Calculated properties

## MnP4O12 [P21/c]
r2SCAN+U results
hole effective mass along [010]: 15 mₑ
hole effective mass along the a axis: 16 mₑ

## rhombohedral EuNpP2 [R-3m, rhombohedral]
DFT-r2SCAN results
unscreened free-carrier plasma energy ħω_p: 1.81 eV
opaque-surface solar absorptance α_sol: 65 %
visible light transmission (VLT) through a 10 nm film: 46 %

## monoclinic BaMoF7 [P21/m, monoclinic]
r2SCAN+U shifted to the HSE06 gap results
refractive index at 589 nm for light polarized at 10° to a: 1.68
RI at 589 nm (14° from the c axis): 1.71
refractive index along the b axis at 589 nm: 1.72

## trigonal BaSr2O3 [P-3m1, trigonal]
DFT-HSE06 results
computed minimum direct band gap: 4.15 eV
computed Eg (with SOC): 4.11 eV

## Hf3InC2 MAX phase
DFT-r2SCAN results
electric field gradient (EFG) Vzz at indium nuclei: -25.1 ×10²¹ V/m²
asymmetry parameter of the electric field gradient at In: 0.00
abs(CQ) for In: 469 MHz
highest zero-field quadrupole resonance frequency of the In nuclei: 78.1 MHz
electric field gradient (EFG) Vzz at carbon nuclei: 0.52 ×10²¹ V/m²
asymmetry parameter of the electric field gradient at C: 0.00

## hexagonal Sc3YN2 [P63/mmc, hexagonal], at 4 GPa
DFT-r2SCAN results
ΔV/V: -3.865 %

## tetragonal Nb2In [I4/mmm, tetragonal]
HISS results
density of states within about 0.4 eV of the Fermi energy: 0.542 states/eV per atom

## tetragonal Cs2KPdF6 [I4/mmm, tetragonal]
DFT-r2SCAN results
cesium 5p occupation number per atom: 5.9
Cs 5p-band center vs. VBM (occupied states): -6.95 eV
potassium 3p occupation number per atom: 6.0
K 3p-band center vs. VBM (occupied states): -11.87 eV
palladium 4d occupation number per atom: 7.9
Pd 4d-band center vs. VBM (occupied states): -3.12 eV

## 3R-MoSe2, temperature: 600 K
r2SCAN+rVV10 results
v_median of heat carriers along the axis of smallest κ: 1.3 km s⁻¹
median τ of heat-carrying phonons along the direction of lowest κ: 53 ps

## Li2Ti3O6 [Fddd]
DFT-r2SCAN results
remark: the magnetic order is undecided
magnetic moment per atom: 0.16 Bohr magnetons per atom

## Sr4Mn3Ge3O15 [P63/m], (0001) surface, ending in MnO2 (out of Mn3O6) over Sr4Ge3O9 and, on the other side, ending in Mn2O4 (out of Mn3O6) over Sr4Ge3O9
DFT-r2SCAN results
averaged surface energy E_surf: 1.07 J m-2
mean surface stress (fxx + fyy)/2 (tension positive): 1.3 N/m

## monoclinic CsK3Tl2Br6 [C2/m, monoclinic]
DFT-HSE06 results
computed Eg: 4.54 eV

## Ba4Mg3H14 [P-62m]
DFT-r2SCAN results
electric field gradient (EFG) Vzz at magnesium nuclei: -0.92 ×10²¹ V/m²
asymmetry parameter of the electric field gradient at Mg: 0.40
abs(CQ) for Mg: 4.43 MHz
highest zero-field quadrupole resonance frequency of the Mg nuclei: 1.29 MHz

## Heusler Co2FeSi (110) surface
DFT-r2SCAN results
surface energy: 2.32 J m-2

## monoclinic Pd7Au5 [C2/m, monoclinic]
DFT-r2SCAN results
mean Bader atomic volume of palladium: 15.2 Å^3
mean Bader atomic volume of gold: 17.1 Å^3

## hexagonal CoNb4S8 [P63/mmc, hexagonal]
DFT-r2SCAN results
lattice vibrational free energy at 50 K: 48 meV/atom
lattice vibrational free energy at 100 K: 46 meV/atom
lattice vibrational free energy at 200 K: 35 meV/atom
lattice vibrational free energy at 298 K: 15 meV/atom
lattice vibrational free energy at 600 K: -86 meV/atom
lattice vibrational free energy at 1000 K: -279 meV/atom